Calculated properties

With DFT-HSE06, we obtain for VNiZnO4 in C2221 a highest Ni on-site moment magnitude within atom-centered spheres of 1.69 μB and a highest V on-site moment magnitude within atom-centered spheres of 0.79 μB.

With DFT-HSE06, we obtain for PdCoF6 in R-3 a highest Co on-site moment magnitude within atom-centered spheres of 2.65 μB.